crystal  symmetry  functional  result
CsCuSnAs2  I-4m2  r2SCAN+rVV10  unit cell volume (10 atoms) 264.7 Å³
TiZrBa₂O₆  No. 225  r2SCAN meta-GGA  unit cell volume 549.6 Å³; number of formula units Z 4
CuIr₂Sc₃  No. 65  r2SCAN+rVV10  unit cell volume (Z = 2) 198.3 Å³
beta-V₂O₅P  No. 141  r2SCAN meta-GGA  unit cell volume 359.0 Å³; number of formula units Z 4; volume per atom 11.22 Å³
FeCoPdNi  Pmmm  MACE-MPA-0 (machine-learned potential)  unit cell volume 50.11 Å³; number of atoms in the cell 4; volume per atom 12.53 Å³
GaAlAs2  R3m  r2SCAN+rVV10+SOC  unit cell volume (hexagonal axes) 542.8 Å³; number of formula units Z 6
TiMnAu4Zn2  P4/mmm  r2SCAN meta-GGA  unit cell volume 129.6 Å³; number of formula units Z 1; volume per atom 16.20 Å³
Ta7Mo5  Cmmm  r2SCAN meta-GGA  unit cell volume 405.8 Å³; number of atoms in the cell 24
Pb₄S₂SeTe  No. 12  GGA-PBEsol  unit cell volume 450.4 Å³; number of atoms in the cell 16
BeZn₃S₄  No. 160  HSE06+D3  unit cell volume (hexagonal axes, 24 atoms) 428.9 Å³
SbB₄P₅  No. 160  GGA-PBEsol  unit cell volume (hexagonal axes) 415.5 Å³; number of formula units Z 3; volume per atom 13.85 Å³
Be₁₃C₅N₂  No. 5  r2SCAN meta-GGA  unit cell volume (Z = 8) 1085 Å³